{"compound": "YIr4Sn6", "space_group": "I-42m", "method": "DFT-r2SCAN", "average Bader charge of Y [e]": 1.80, "average Bader charge of Ir [e]": -1.26, "average Bader charge of Sn [e]": 0.54}
{"compound": "Ta7B2", "space_group": "Pmmm", "method": "DFT-r2SCAN", "volume [Å³ per atom]": 15.1}
{"compound": "Sc2RuPd", "space_group": "P4/mmm", "system": "on the lattice of Sc2RuNi", "method": "DFT-PBEsol", "product of resistivity and electron mean free path along the c direction [10⁻¹⁶ Ω m²]": 14.14}
{"compound": "SbB2O4F", "space_group": "P32", "system": "at 600 K", "method": "DFT-r2SCAN", "a-axis lattice thermal conductivity [W/(m·K)]": 1.3, "κL,b [W/(m·K)]": 1.3, "LTC along the c-axis [W/(m·K)]": 2.5}